Calculated properties

Within r2SCAN meta-GGA, LiMg2InS4 (P2/m) is found to have a unit cell volume of 144.4 Å³, a number of formula units Z of 1 and a volume per atom of 18.05 Å³.

Within r2SCAN meta-GGA, La3PdIn12 (P4/mmm) is found to have a volume of the unit cell (Z = 1) of 409.1 Å³.

Within r2SCAN meta-GGA, Ba3Hf2O7 (I4/mmm) is found to have a unit cell volume of 379.9 Å³ and a number of formula units Z of 2.

Within r2SCAN meta-GGA, VMoIr2 (P4/mmm) is found to have a unit cell volume (4 atoms) of 56.84 Å³.

Within r2SCAN meta-GGA, ordered In0.6Al0.4Sb (Imm2) is found to have a volume of the unit cell of 654.6 Å³ and a number of atoms in the cell of 20.

In4N3Sb (P3m1) was studied in HSE06 hybrid DFT, where its conventional cell volume equals 158.4 Å³ and its number of atoms in the cell equals 8.

ordered RbSr0.5Ca0.5As (P-4m2) was studied in HSE06 hybrid DFT, where its volume of the conventional unit cell equals 225.4 Å³ and its number of atoms in the cell equals 6.

Within DFT (PBEsol), Sr4Ti3O10 (I4/mmm) is found to have a cell volume (34 atoms) of 424.9 Å³.

Within CHGNet 0.3.0 (machine-learned potential), Cs2KInI6 (Fm-3m) is found to have a volume of the conventional unit cell (Z = 4) of 2045 Å³ and a volume per atom of 51.13 Å³.

cobalt silicofluoride (R-3) was studied in r²SCAN+U, where its cell volume (hexagonal axes, 24 atoms) equals 267.4 Å³.

Within r2SCAN meta-GGA, EuYClF4 (P4/nmm) is found to have a unit cell volume (Z = 2) of 244.6 Å³ and a volume per atom of 17.47 Å³.

Within r2SCAN meta-GGA, Sr2Hf2Ta4N9 (C2/m) is found to have a volume of the conventional unit cell of 445.1 Å³, a number of formula units Z of 2 and a volume per atom of 13.09 Å³.